DFT results

| formula | space group | system | theory | result |
|---|---|---|---|---|
| TiGaAl2 | I4/mmm | - | HSE06 | C13 43.94 GPa; C33 234.1 GPa; C44 92.47 GPa; Poisson's ratio (Hill) 0.184; vL (polycrystal) 7.220 km s⁻¹; isotropic aggregate VS 4.493 km s⁻¹ |
| tetragonal ScPt2Ga | P4/mmm | - | PBEsol | C13 110.9 GPa; C33 339.9 GPa; C44 46.95 GPa; directionally averaged bare plasma frequency 5.436 eV; ab-plane unscreened plasma frequency 6.579 eV; ωp ∥ c 1.446 eV |
| HfCoNiSi2 | I-4m2 | - | GAM | C13 174.4 GPa; C33 355.2 GPa; C44 157.6 GPa; maximum local spin moment 0.462 μ_B; Poisson's ratio (Hill) 0.269; vL (polycrystal) 6.351 km s⁻¹ |
| Pb4CdS5 | I4/m | - | PBEsol | C13 19.66 GPa; C33 137.7 GPa; C44 17.24 GPa; Poisson's ratio (Hill) 0.299; vL (polycrystal) 3.618 km s⁻¹; isotropic aggregate VS 1.938 km s⁻¹ |
| Mg2SnS4 | P-3m1 | - | PBEsol | C13 30.41 GPa; C33 131.7 GPa; C44 21.20 GPa; Poisson's ratio (Hill) 0.302; vL (polycrystal) 5.090 km s⁻¹; isotropic aggregate VS 2.709 km s⁻¹ |
| KGaSiS4 | I-4 | - | vdW-DF2 | C13 17.26 GPa; C33 33.31 GPa; C44 14.70 GPa; Poisson's ratio (Hill) 0.259; vL (polycrystal) 4.382 km s⁻¹; isotropic aggregate VS 2.500 km s⁻¹ |
| Cd3Al2Te6 | R3 | - | PBEsol | C13 18.96 GPa; C33 66.21 GPa; C44 12.85 GPa; Poisson's ratio (Hill) 0.299; vL (polycrystal) 2.944 km s⁻¹; isotropic aggregate VS 1.575 km s⁻¹ |
| trigonal Be2Zn4S5Se | P3m1 | - | PBEsol | C13 46.13 GPa; C33 167.6 GPa; C44 32.81 GPa; Poisson's ratio (Hill) 0.294; vL (polycrystal) 5.734 km s⁻¹; isotropic aggregate VS 3.095 km s⁻¹ |
| tetragonal ZrAgCu | I4mm | - | PBEsol | C13 117.6 GPa; C33 188.5 GPa; C44 58.29 GPa; directionally averaged bare plasma frequency 2.688 eV; ab-plane unscreened plasma frequency 3.035 eV; ωp ∥ c 1.804 eV |
| tetragonal CsAgCdSe2 | I-4m2 | - | PBEsol | C13 17.39 GPa; C33 37.63 GPa; C44 12.14 GPa; median photon energy of the optical transitions 4.646 eV; Poisson's ratio (Hill) 0.292; vL (polycrystal) 2.752 km s⁻¹ |
| trigonal Sn3SeS5 | P3m1 | - | rVV10 | C13 17.25 GPa; C33 32.66 GPa; C44 9.92 GPa; Poisson's ratio (Hill) 0.266 |
| tetragonal Mg2AgAlTe4 | I-42m | - | PBEsol | C13 36.32 GPa; C33 53.18 GPa; C44 18.00 GPa; Poisson's ratio (Hill) 0.353; vL (polycrystal) 3.643 km s⁻¹; isotropic aggregate VS 1.734 km s⁻¹ |
| tetragonal Fe4Co5 | I4/mmm | - | r2SCAN | C13 141.6 GPa; C33 300.8 GPa; C44 143.0 GPa; maximum local spin moment 2.971 μ_B; Poisson's ratio (Hill) 0.260; vL (polycrystal) 6.373 km s⁻¹ |
| hexagonal AuSi | P63/mmc | - | optB88-vdW | C13 72.29 GPa; C33 186.5 GPa; C44 5.84 GPa; Poisson's ratio (Hill) 0.428; vL (polycrystal) 3.457 km s⁻¹; isotropic aggregate VS 1.228 km s⁻¹ |
| rhombohedral Na4CdAs2 | R-3m | - | r2SCAN | C13 9.40 GPa; C33 59.63 GPa; C44 6.13 GPa; Poisson's ratio (Hill) 0.281; vL (polycrystal) 3.612 km s⁻¹; isotropic aggregate VS 1.995 km s⁻¹ |
| trigonal MoGaN2 | P3m1 | - | PBEsol | C13 153.0 GPa; C33 521.8 GPa; C44 59.84 GPa; directionally averaged bare plasma frequency 3.987 eV; ab-plane unscreened plasma frequency 3.370 eV; ωp ∥ c 4.997 eV |
| In4GaP4As | I-4m2 | - | r2SCAN | C13 53.13 GPa; C33 102.9 GPa; C44 47.24 GPa; Poisson's ratio (Hill) 0.276; theoretical Vickers hardness (Hv, empirical model) 5.505 GPa; vL (polycrystal) 4.944 km s⁻¹ |
| tetragonal ordered W0.5Mo0.5Ni | P4/mmm | on the lattice of WMoRu2 | PBEsol | C13 111.1 GPa; C33 215.5 GPa; C44 109.0 GPa; Poisson's ratio (Hill) 0.290; vL (polycrystal) 4.706 km s⁻¹; isotropic aggregate VS 2.561 km s⁻¹ |
| CsScTe2 | P63/mmc | - | BEEF-vdW | C13 15.70 GPa; C33 53.88 GPa; C44 16.91 GPa; Poisson's ratio (Hill) 0.251; vL (polycrystal) 3.168 km s⁻¹; isotropic aggregate VS 1.828 km s⁻¹ |
| tetragonal Ti2TaAl | P4/mmm | - | PBEsol | C13 101.0 GPa; C33 188.1 GPa; C44 86.63 GPa; Poisson's ratio (Hill) 0.320 |
| tetragonal Pd2AgZn | P4/mmm | - | PBEsol | C13 149.1 GPa; C33 180.6 GPa; C44 88.02 GPa; Poisson's ratio (Hill) 0.356; vL (polycrystal) 4.549 km s⁻¹; isotropic aggregate VS 2.151 km s⁻¹ |
| Li4AgCl5 | R3m | - | PBEsol | C13 20.33 GPa; C33 44.83 GPa; C44 5.89 GPa; Poisson's ratio (Hill) 0.385; vL (polycrystal) 3.752 km s⁻¹; isotropic aggregate VS 1.621 km s⁻¹ |
| rhombohedral Zn3GaAlO6 | R3m | - | PBEsol | C13 111.3 GPa; C33 298.6 GPa; C44 48.37 GPa; Poisson's ratio (Hill) 0.369; vL (polycrystal) 6.651 km s⁻¹; isotropic aggregate VS 3.031 km s⁻¹ |
| tetragonal Rb2CaCl2I2 | I4/mmm | - | PBEsol | C13 5.65 GPa; C33 27.15 GPa; C44 3.72 GPa; Poisson's ratio (Hill) 0.293; vL (polycrystal) 2.817 km s⁻¹; isotropic aggregate VS 1.523 km s⁻¹ |
| D022 Pd3In | - | - | r2SCAN | C13 149.8 GPa; C33 189.7 GPa; C44 79.22 GPa; Poisson's ratio (Hill) 0.365; vL (polycrystal) 4.464 km s⁻¹; isotropic aggregate VS 2.061 km s⁻¹ |
| tetragonal Hf2Mn | I4/mmm | on the lattice of Ta2Mn | HSE06 | C13 137.2 GPa; C33 349.6 GPa; C44 87.86 GPa; Poisson's ratio (Hill) 0.301; vL (polycrystal) 4.834 km s⁻¹; isotropic aggregate VS 2.577 km s⁻¹ |